Calculated properties

barium magnesium bromide Ba2MgBr6 (P21/c) by r2SCAN+rVV10 -> cell volume V (Z = 2) 575.6 Å³
magnesium americium tungsten oxide MgAm6WO12 (R-3) by r2SCAN+U -> cell volume V (hexagonal axes) 891.0 Å³, number of atoms in the cell 60, volume per atom 14.85 Å³
Hf2NbC3 (P-3m1) by BLYP -> cell volume V (6 atoms) 75.36 Å³
tantalum niobium sulfide Ta3NbS8 (Immm) by PET-OMAD-S (machine-learned potential) -> cell volume V 468.8 Å³, number of formula units Z 2
cesium lithium bismuth bromide CsLi2BiBr6 (R-3) by PET-OMat-S+D3(BJ) (machine-learned potential) -> cell volume V (hexagonal axes, Z = 3) 1075 Å³
TcNi intermetallic (P4/mmm) by DFT-r2SCAN -> cell volume V 24.90 Å³, number of atoms in the cell 2
Pd2PtGa (P4/mbm) by DFT-r2SCAN -> cell volume V 118.3 Å³, number of formula units Z 2, volume per atom 14.79 Å³
C13H6F4O4Se (P212121) by DFT (LDA) -> cell volume V 1076 Å³, number of atoms in the cell 112
Ni3Pd5Ag2Cu2In4 (Cm) by DFT-r2SCAN -> cell volume V (Z = 2) 485.0 Å³
potassium sodium oxide KNaO (P4/nmm) by r2SCAN+rVV10 -> cell volume V 95.46 Å³, number of atoms in the cell 6
Cs2Ag2SiGeO6 (C2) by MACE-MPA-0+D3(BJ) (machine-learned potential) -> cell volume V 434.7 Å³, number of formula units Z 2, volume per atom 18.11 Å³
CuGaO3SSr2 (P4/nmm) by DFT-r2SCAN -> cell volume V 234.6 Å³, number of formula units Z 2